DFT results

Calculations on TaP2 (P-1) with SCAN+rVV10 yield a cell volume (6 atoms) of 93.85 Å³. With GGA-PBEsol, we obtain for Mg2LaZnSb3 (P63/mmc) a cell volume (14 atoms) of 413.5 Å³. Calculations on cubic Ca₂IrAu (Fm-3m, cubic) with r²SCAN yield a cell volume of 339.4 Å³ and a number of formula units Z of 4. With PET-OMat-S (machine-learned potential), we obtain for V3Pb (P63/mmc) a cell volume of 131.7 Å³, a number of formula units Z of 2 and a volume per atom of 16.46 Å³. Calculations on rhombohedral ScAlN₂ (R-3m, rhombohedral) with GGA-PBEsol yield a cell volume (hexagonal axes) of 117.1 Å³, a number of formula units Z of 3 and a volume per atom of 9.758 Å³. With Stillinger-Weber (force field), we obtain for trigonal Hg₂SeTe (P3m1, trigonal) a cell volume of 123.3 Å³, a number of formula units Z of 1 and a volume per atom of 30.84 Å³. Calculations on rocksalt NiO with GGA-PBE (remark: not the ground state; doubtful) yield a cell volume (Z = 4) of 75.72 Å³ and a volume per atom of 9.465 Å³. Calculations on monoclinic Y₄AlGaN₆ (C2/m, monoclinic) with r2SCAN+D3(BJ) yield a cell volume of 306.7 Å³ and a number of atoms in the cell of 24. Calculations on La2AsBi (Imma) with PET-OMAD-S (machine-learned potential) yield a cell volume (32 atoms) of 1035 Å³ and a volume per atom of 32.35 Å³. Calculations on La7Pt2Te2 (Imm2) with r²SCAN yield a cell volume of 708.4 Å³ and a number of atoms in the cell of 22. With r²SCAN, we obtain for orthorhombic GaAl₂B₂P₃N₂ (Imm2, orthorhombic) a cell volume (20 atoms) of 264.0 Å³. Calculations on tetragonal RbIr₂As₂ (I4/mmm, tetragonal) with HSE yield a cell volume (10 atoms) of 227.6 Å³. Calculations on monoclinic Hf₄Si₃Ge (P2/m, monoclinic) with PET-OMat-S (machine-learned potential) yield a cell volume of 144.9 Å³ and a number of formula units Z of 1. Calculations on tetragonal Zn₂CdInGa₂ (P4mm, tetragonal) with GGA-PBEsol yield a cell volume (6 atoms) of 112.2 Å³. With HSE, we obtain for orthorhombic Nb₃B₄ (Immm, orthorhombic) a cell volume (14 atoms) of 144.5 Å³. With PET-OMat-S (machine-learned potential), we obtain for tetragonal MoGe₂ a cell volume (6 atoms) of 92.29 Å³. Calculations on orthorhombic Ru₅Si₄ (Pnma, orthorhombic) with r²SCAN yield a cell volume of 455.0 Å³ and a number of atoms in the cell of 36. With DFT-LDA, we obtain for monoclinic ordered NiSi₀.₂₅Ge₀.₇₅ (Pm, monoclinic) a cell volume (8 atoms) of 99.94 Å³. Calculations on hexagonal TiO₂ (P6₂22, hexagonal) with GFN1-xTB (tight binding) yield a cell volume (9 atoms) of 153.2 Å³ and a volume per atom of 17.02 Å³. With r²SCAN, we obtain for Y4PtCd (F-43m) a cell volume of 2580 Å³ and a number of formula units Z of 16. Calculations on hexagonal ordered TaAs₀.₅P₀.₅ (P-6m2, hexagonal) with GGA-PBE yield a cell volume of 67.02 Å³ and a number of atoms in the cell of 4. Calculations on tetragonal BaNiPdSb₂ (I-4m2, tetragonal) with r²SCAN yield a cell volume (10 atoms) of 240.3 Å³. With optB88-vdW, we obtain for tetragonal Ta₂Te (P4/nmm, tetragonal) a cell volume of 134.4 Å³ and a number of atoms in the cell of 6. With r2SCAN+rVV10, we obtain for monoclinic YPSe₄ (P2₁/c, monoclinic) a cell volume (24 atoms) of 649.7 Å³. With r2SCAN+rVV10, we obtain for tetragonal La₂CoSb₃ (P4/nmm, tetragonal) a cell volume of 2001 Å³ and a number of atoms in the cell of 72. With MACE-MPA-0 (machine-learned potential), we obtain for monoclinic ordered In₀.₄Al₀.₆As (C2, monoclinic) a cell volume (20 atoms) of 512.2 Å³. Calculations on orthorhombic Fe₇Ni (Pmmm, orthorhombic) with HSE yield a cell volume of 97.78 Å³ and a number of atoms in the cell of 8. Calculations on orthorhombic YAu₄In (Cmmm, orthorhombic) with PET-OMat-S (machine-learned potential) yield a cell volume of 242.4 Å³, a number of formula units Z of 2 and a volume per atom of 20.20 Å³. With PET-OMAD-S+D3(BJ) (machine-learned potential), we obtain for Cd2AsI (P3m1) a cell volume (Z = 1) of 124.5 Å³. With GGA-PBEsol, we obtain for LaSi2NbO8 (I-4m2) a cell volume (Z = 2) of 286.4 Å³ and a volume per atom of 11.93 Å³. Calculations on tetragonal BiFeO₃ with rev-vdW-DF2 yield a cell volume of 65.53 Å³, a number of atoms in the cell of 5 and a volume per atom of 13.11 Å³. Calculations on Nowotny–Juza LiZnP with B3LYP yield a cell volume (Z = 4) of 195.6 Å³.